DFT results

Au₄SnP₁₀ in R3m, #160 / HSE06+SOC / undoped Seebeck coefficient (a, 300 K) 13 μV/K / undoped Seebeck coefficient (a, 600 K) 17 μV/K / undoped Seebeck coefficient (a, 900 K) 12 μV/K / undoped Seebeck coefficient (c, 300 K) -28 μV/K / undoped Seebeck coefficient (c, 600 K) -51 μV/K / undoped Seebeck coefficient (c, 900 K) -69 μV/K
CaWON₂ in Pmc2₁, #26 / r2SCAN / electron effective mass 1.70 m_e
ScClI2 in C2/m / r2SCAN+D3(BJ) / calculated band gap 2.34 eV
ErPdAl in Pnma, #62 / r2SCAN / absorption of a small sphere in water (400 to 700 nm) 20 μm²/μm³ / absorption of a small sphere in water (700 to 1350 nm) 4.5 μm²/μm³
ordered TaSi₀.₅Ge₀.₅ in Cmmm, #65 / PBEsol / density of states within about 0.2 eV of the Fermi level 0.411 states/eV per atom / mean Fermi velocity 7.506 10⁵ m/s / shear modulus (Hill average) 82.41 GPa / Young's modulus (Hill average) 215.1 GPa / Poisson's ratio (Hill average) 0.305 / longitudinal speed of sound in a polycrystal 4.931 km/s
ferroelectric LiNbO₃, chlorine replacing oxygen / r2SCAN with HSE06 band edges (remark: further charges may be stable) / zero phonon line (hole capture at charge 0) 4.31 eV / relaxation energy (hole capture at charge 0) 0.74 eV / mean phonon energy (hole capture at charge 0) 83 meV / lower bound on the Huang Rhys factor (hole capture at charge 0) 8.9 / classical barrier to nonradiative capture (hole capture at charge 0) 4.31 eV / emission peak if radiative (hole capture at charge 0) 3.57 eV
KZnPS₄ in P2₁/m, #11 / r2SCAN+rVV10 / electron effective mass 1.20 m_e
FrCmPo₂ in R3̄m, #166 / r2SCAN+rVV10 shifted to the HSE06 gap / calculated onset above band gap 0.16 eV / onset of direct absorption at 10 per μm 2.45 eV / direct absorption at 589 nm 4.7 per μm / efficiency of an ideal solar cell 0.5 μm thick by direct absorption 23.1 %
gallium antimonide (100) [F4̄3m] with a Zr₃O (112̄3) [R3̄c] overlayer / r2SCAN+rVV10 with HSE06 band edges (remark: this method failed a lab check: a barrier's change between two metals on one substrate) / electron barrier 0.479 eV / hole barrier 0.136 eV
Y₃Rh₂Ir₇ in R3̄m, #166 / r2SCAN / field gradient's asymmetry (Rh) 0.00
TiP2S6 in R3 / r2SCAN / powder d 25.5 pm/V / largest d with pump and harmonic polarised alike 37.0 pm/V / Miller ratio 0.094 pm/V
ordered Sn₀.₅Ge₀.₅O₂ in Cmmm, #65, neutral vacant germanium site, Ge-rich / r2SCAN / change of net moment 0.0 μB
BaZrN₂ (001) [P4/nmm]/platinum disulfide (0001) [P3̄m1] interface / r2SCAN+rVV10 / work of separation 0.65 J/m² / shortest distance across 3.32 Å / interface dipole -2.57 eV
α-cristobalite BeF2 in P41212 / GW (G₀W₀@r2SCAN) / calculated widest gap near the Fermi level 13.21 eV / calculated gap between filled and empty levels 13.21 eV
RbK₂InBr₄ in P2/m, #10 / r2SCAN+rVV10 / distance to the next valence band 1.31 eV
SbInO₃ in Pnma, #62 / HSE06+BSE / median energy of the optical transitions 6.064 eV